GGA-PBEsol gives tetragonal Ga$_{4}$BSb$_{5}$ [I-4, #82] a unit cell volume of 519.1 Å³, a number of formula units Z of 2 and a volume per atom of 25.96 Å³.
r2SCAN+rVV10 predicts that hexagonal AlGeSe [P6$_{3}$mc, #186] has a unit-cell volume of 290.2 Å³ and a number of formula units Z of 4.
optB88-vdW predicts that bcc cesium has a unit cell volume of 208.4 Å³, a number of atoms in the cell of 2 and a volume per atom of 104.2 Å³.
LDA predicts that tetragonal SnZn$_{2}$GeP$_{4}$ [I-4, #82] has a conventional cell volume of 330.2 Å³ and a number of formula units Z of 2.
GGA-PBEsol gives tetragonal Al$_{2}$SbP [I-42d, #122] a unit cell volume of 823.9 Å³ and a number of formula units Z of 8.
LDA predicts that monoclinic As$_{2}$OSe$_{2}$ [C2/m, #12] has a volume of the conventional unit cell (Z = 4) of 391.0 Å³.
LDA predicts that rhombohedral InB$_{4}$As$_{5}$ [R3m, #160] has a cell volume V (hexagonal axes, 30 atoms) of 483.5 Å³.
PBE+D3(BJ) predicts that In<sub>2</sub>GaAlO<sub>6</sub> [Cm] has a volume of the conventional unit cell (20 atoms) of 231.9 Å³.
rVV10 gives BiSbSe3 [C2/m] a cell volume V (Z = 4) of 584.9 Å³.
r2SCAN+U gives monoclinic V$_{2}$HfO$_{6}$ [C2/m, #12] a unit cell volume of 245.0 Å³ and a number of atoms in the cell of 18.
TPSS gives tetragonal InPtCa$_{2}$ [P4/mmm, #123] a unit cell volume of 97.46 Å³ and a number of atoms in the cell of 4.
PET-OMat-S (machine-learned potential) gives orthorhombic Co$_{2}$V$_{3}$Zr [Fmm2, #42] a volume of the unit cell (24 atoms) of 337.0 Å³.
r²SCAN predicts that monoclinic Co$_{12}$Mn$_{2}$P$_{7}$ [P2$_{1}$/m, #11] has a unit cell volume of 463.3 Å³ and a number of atoms in the cell of 42.
SG4 gives tetragonal IrLiTl$_{2}$Cl$_{6}$ [I4/m, #87] a unit cell volume of 463.5 Å³ and a number of atoms in the cell of 20.
r²SCAN gives rhombohedral Ta$_{2}$Ti$_{2}$N$_{3}$ [R-3m, #166] a unit-cell volume (hexagonal axes, 21 atoms) of 234.2 Å³ and a volume per atom of 11.15 Å³.
GGA-PBE predicts that orthorhombic Cu$_{3}$Pt [Pmmm, #47] has a cell volume V of 51.72 Å³ and a number of atoms in the cell of 4.